DFT results

cubic AlAs(100) with a tetragonal AlGaAs2(001) [zincblende (100)] overlayer, fit 2; HSE06 (remark: not checked against measurements); valence offset (film less substrate): 0.26 eV; conduction offset (film less substrate): 0.05 eV
As1 Ge3 La2 Ni4 in P4mm; r2SCAN; nearest neighbours (Ni–Ge): 2.35 Å; nearest neighbours (Ni–As): 2.38 Å; nearest neighbours (La–Ge): 3.23 Å; nearest neighbours (La–Ni): 3.23 Å